Computed values

## 2H-LaBr₂ in P6₃/mmc, at a temperature of 600 K
r2SCAN+rVV10 results
κ_L: 2.1 W/(m·K)
isotope-pure lattice thermal conductivity (LTC): 2.1 W/(m·K)
κ_L at 100 nm grain size: 1.6 W/(m·K)
thermal diffusivity of the lattice: 1.7 mm²/s
C_V per unit volume: 1.23 MJ/(m³ K)
heat-capacity-weighted mean anharmonic linewidth relative to frequency (%): 2.3

## CaBiSe2F in P4/nmm, at 300 K
r2SCAN+rVV10 results
a-axis lattice thermal conductivity: 3.5 W/(m·K)
lattice contribution to the b-axis thermal conductivity: 3.5 W/(m·K)
lattice thermal conductivity along [001]: 0.72 W/(m·K)

## Mg₂Co₃O₈ in P6₃mc, at a temperature of 300 K
r2SCAN+U results
a-axis lattice thermal conductivity: 29 W/(m·K)
lattice contribution to the b-axis thermal conductivity: 29 W/(m·K)
lattice thermal conductivity along [001]: 12 W/(m·K)

## AgCuIn₂Te₂Se₂ in C2, at a temperature of 300 K
r2SCAN+rVV10 results
κ_L: 2.1 W/(m·K)
isotope-pure lattice thermal conductivity (LTC): 2.1 W/(m·K)
κ_L at 100 nm grain size: 1.2 W/(m·K)
thermal diffusivity of the lattice: 1.5 mm²/s
C_V per unit volume: 1.40 MJ/(m³ K)
heat-capacity-weighted mean anharmonic linewidth relative to frequency (%): 3.6

## Cu2MgO4 in R3m, at 600 K
r2SCAN results
a-axis lattice thermal conductivity: 6.1 W/(m·K)
lattice contribution to the b-axis thermal conductivity: 6.1 W/(m·K)
lattice thermal conductivity along [001]: 5.3 W/(m·K)

## monoclinic CaGa₂O₄, at a temperature of 300 K
r2SCAN results
κ_L: 2.2 W/(m·K)
isotope-pure lattice thermal conductivity (LTC): 2.2 W/(m·K)
κ_L at 100 nm grain size: 1.8 W/(m·K)
thermal diffusivity of the lattice: 0.90 mm²/s
C_V per unit volume: 2.38 MJ/(m³ K)
heat-capacity-weighted mean anharmonic linewidth relative to frequency (%): 2.7

## Cu₂Al₃ in P3̄m1, at a temperature of 600 K
r2SCAN results
remark: metallic, and in good metals electrons carry most of the heat; by r2SCAN, their part is 110 W/(m K) at 300 K; the lattice part leaves out scattering by electrons, so may be too high
a-axis lattice thermal conductivity: 3.3 W/(m·K)
lattice contribution to the b-axis thermal conductivity: 3.3 W/(m·K)
lattice thermal conductivity along [001]: 3.6 W/(m·K)

## Ba4AgSb3O12 in Im-3m, at 300 K
r2SCAN results
κ_L: 1.6 W/(m·K)
isotope-pure lattice thermal conductivity (LTC): 1.7 W/(m·K)
κ_L at 100 nm grain size: 1.5 W/(m·K)
thermal diffusivity of the lattice: 0.69 mm²/s
C_V per unit volume: 2.37 MJ/(m³ K)
heat-capacity-weighted mean anharmonic linewidth relative to frequency (%): 5.9

## Ba₂MgSi₂O₇ in P4̄2₁m, at a temperature of 600 K
r2SCAN results
κ_L: 2.1 W/(m·K)
isotope-pure lattice thermal conductivity (LTC): 2.1 W/(m·K)
κ_L at 100 nm grain size: 1.7 W/(m·K)
thermal diffusivity of the lattice: 0.87 mm²/s
C_V per unit volume: 2.43 MJ/(m³ K)
heat-capacity-weighted mean anharmonic linewidth relative to frequency (%): 4.2

## Gd₇O₁₂ in R3̄, at a temperature of 600 K
r2SCAN results
remark: metallic, and in good metals electrons carry most of the heat; the lattice part leaves out scattering by electrons, so may be too high
κ_L: 1.8 W/(m·K)
isotope-pure lattice thermal conductivity (LTC): 1.8 W/(m·K)
κ_L at 100 nm grain size: 1.6 W/(m·K)
thermal diffusivity of the lattice: 0.68 mm²/s
C_V per unit volume: 2.71 MJ/(m³ K)
heat-capacity-weighted mean anharmonic linewidth relative to frequency (%): 6.2

## SrSi(BO₃)₂ in R3̄, at a temperature of 300 K
r2SCAN results
a-axis lattice thermal conductivity: 14 W/(m·K)
lattice contribution to the b-axis thermal conductivity: 14 W/(m·K)
lattice thermal conductivity along [001]: 6.5 W/(m·K)

## MgFeSiO4 in Pnma, at 600 K
r2SCAN+U results
a-axis lattice thermal conductivity: 2.1 W/(m·K)
lattice contribution to the b-axis thermal conductivity: 4.5 W/(m·K)
lattice thermal conductivity along [001]: 4.3 W/(m·K)

## InPSe2S2 in P1, at 600 K
r2SCAN+rVV10 results
a-axis lattice thermal conductivity: 1.2 W/(m·K)
lattice contribution to the b-axis thermal conductivity: 1.2 W/(m·K)
lattice thermal conductivity along [001]: 1.5 W/(m·K)

## Ba₄SrF₁₀ in I4/m, at a temperature of 300 K
r2SCAN results
κ_L: 4.6 W/(m·K)
isotope-pure lattice thermal conductivity (LTC): 4.6 W/(m·K)
κ_L at 100 nm grain size: 3.0 W/(m·K)
thermal diffusivity of the lattice: 2.3 mm²/s
C_V per unit volume: 2.02 MJ/(m³ K)
heat-capacity-weighted mean anharmonic linewidth relative to frequency (%): 2.9

## Sr₃ZnNiO₆ in R3̄c, at a temperature of 300 K
r2SCAN+U results
κ_L: 4.6 W/(m·K)
isotope-pure lattice thermal conductivity (LTC): 4.6 W/(m·K)
κ_L at 100 nm grain size: 3.3 W/(m·K)
thermal diffusivity of the lattice: 1.7 mm²/s
C_V per unit volume: 2.64 MJ/(m³ K)
heat-capacity-weighted mean anharmonic linewidth relative to frequency (%): 2.4

## Cu₂ZnSiSe₂S₂ in Fmm2, at a temperature of 300 K
r2SCAN results
κ_L: 6.0 W/(m·K)
isotope-pure lattice thermal conductivity (LTC): 6.1 W/(m·K)
κ_L at 100 nm grain size: 2.6 W/(m·K)
thermal diffusivity of the lattice: 3.1 mm²/s
C_V per unit volume: 1.93 MJ/(m³ K)
heat-capacity-weighted mean anharmonic linewidth relative to frequency (%): 2.3